Cr2Ta2C3 (space group C2/m, #12) was studied in r2SCAN+rVV10, where its average DOS within approximately ±0.2 eV of the Fermi level equals 0.454 states/eV per atom.

Within r²SCAN, Sc5CuIn3 (space group P63/mcm, #193) is found to have a Sc 3d projected DOS at the Fermi level (states/eV per Sc atom) of 0.95, a Cu 3d projected DOS at the Fermi level (states/eV per Cu atom) of 0.19, an In 5s projected DOS at the Fermi level (states/eV per In atom) of 0.009 and an In 5p projected DOS at the Fermi level (states/eV per In atom) of 0.52.

Within r2SCAN+rVV10, K3AlTe3 (space group P21/c) is found to have an occupation n_3p per K atom of 6.0, a VBM-referenced center of mass of the occupied K 3p partial DOS of -13.73 eV, an occupation n_3p per Al atom of 1.9, an occupation n_5s per Te atom of 1.7, a VBM-referenced center of mass of the occupied Te 5s partial DOS of -9.87 eV and an occupation n_5p per Te atom of 4.9.

Within r2SCAN+rVV10, tellurium dioxide (110) grown on strontium uranate (01-12) is found to have an ideal work of separation (W_sep) of 0.60 J m-2, a shortest interatomic distance across the interface of 1.95 Å and an interfacial dipole shift of 1.09 eV.

Within r²SCAN, substitutional Pt on the Au site (5-fold site) in La2PdAu3Ge4 (space group P4mm, #99) (1-in-12 replacement) is found to have an average DOS within approximately ±0.4 eV of the Fermi level of 0.368 states/eV per atom.

BeZnCd4Se6 (space group Cm, #8) was studied in PET-OMAD-S (machine-learned potential), where its bulk modulus B equals 56 GPa.

Within r2SCAN+SOC, holes in rhombohedral pyrochlore La3Zn2Sb3O14 is found to have a thermoelectric power at 300 K and a carrier density of 1e+18 cm⁻³ of 646 μV/K, a thermoelectric power at 300 K and a carrier density of 1e+19 cm⁻³ of 448 μV/K, a thermoelectric power at 300 K and a carrier density of 1e+20 cm⁻³ of 255 μV/K and a thermoelectric power at 300 K and a carrier density of 1e+21 cm⁻³ of 97 μV/K.

Within HSE, NiZn2Ga (space group P63/mmc, #194) (remark: doubtful: it includes the strain energy of another functional's geometry) is found to have a heat of formation of -0.3 eV per atom.

Within r²SCAN, gersdorffite (NiAsS) (space group P213, #198) is found to have a Ni magnetic moment of 0.17 μ_B.

LiRuF4 (space group P21/c, #14) was studied in r²SCAN, where its Ru magnetic moment equals 0.63 μ_B.

The O self-interstitial in kyanite-type Al2GeO5 was studied in r2SCAN with HSE06 band edges, where its ZPL position for hole capture by a center of charge -2 equals 3.30 eV and its PL band maximum ħω_max for radiative capture of a VBM hole in charge state -2 equals 1.81 eV.

AgGa5O8 (space group F-43m, #216) was studied in r2SCAN+rVV10, where its magnetic moment equals 0.0 μB per atom.